Y₆MoO₁₂ [R-3] by HSE06 -> net moment 0.00 μB per formula unit
cubic perovskite BaRuO₃ by PBEsol -> net moment 1.44 μB per formula unit
Sc₃CrO₆ [R-3] by PBE (remark: in its own antiferromagnetic order) -> net moment 0.00 μB per formula unit
Zr₁₁WC₁₂ [C2/m] by r2SCAN -> net moment 0.00 μB per formula unit
TaMo3 [Fm-3m] by r2SCAN -> net moment 0.00 μB per formula unit
tetragonal CeC₂ [I4/mmm] by LDA -> net moment 0.00 μB per formula unit
MnFe₂CoGe₂ [P3m1] by LAK (remark: another spin order may be lower) -> net moment 8.01 μB per formula unit
WMoO6 [R3m] by HSE06 -> net moment 0.00 μB per formula unit
KNbOBr4 [C2] by r2SCAN+rVV10 -> net moment 0.00 μB per formula unit
Sn₆Nb₅Se₁₆ [C2] by r2SCAN+rVV10 -> net moment 0.00 μB per formula unit
Pt₂Ni₃CoAl₆ [Amm2] by PBEsol+SOC -> net moment 0.44 μB per formula unit
C₂₄H₃₂FeN₈O₄ [P-1] by r2SCAN+rVV10 -> net moment 0.00 μB per formula unit